Q: What does DFT (r2SCAN) give for rhombohedral magnesium orthotellurate in R-3?
A: The effective mass of conduction electrons within the a–b plane is 0.44 m_e and the m_e*[001] is 0.49 m_e.

Q: What does r2SCAN+rVV10 give for monoclinic CH3NH3SnCl3 in Pm?
A: The b-axis electron effective mass is 0.71 m_e, the effective mass m_n* for electrons 11° away from the a axis is 1.1 m_e and the m_e* (11° from c*) is 1.3 m_e.

Task: estimate the r2SCAN+U result for Ba3Cr2O6 in R-3c.
Answer: effective mass of conduction electrons within the a–b plane 5.2 m_e and m_e*[001] 2.1 m_e

Q: What does r2SCAN+rVV10 give for rhombohedral ZrY3Cs3Se8 in R-3m?
A: The effective mass of conduction electrons within the a–b plane is 0.58 m_e and the m_e*[001] is 1.1 m_e.

Task: estimate the r2SCAN+rVV10 result for trigonal InHgSI in P3m1.
Answer: effective mass of conduction electrons within the a–b plane 0.18 m_e and m_e*[001] 0.16 m_e

Task: estimate the DFT (r2SCAN) result for RbTl2AlF6 in R-3m.
Answer: effective mass of conduction electrons within the a–b plane 0.58 m_e and m_e*[001] 0.61 m_e

Q: What does r2SCAN+rVV10 give for trigonal W2KCs3S8 in P-3m1?
A: The effective mass of conduction electrons within the a–b plane is 1.5 m_e and the m_e*[001] is 2.6 m_e.

Task: estimate the r2SCAN+rVV10 result for NpI2Br2 in P2/m.
Answer: electron effective mass at 6° from [10−1] 12 m_e, electron effective mass at 8° from [101] 27 m_e and b-axis electron effective mass 31 m_e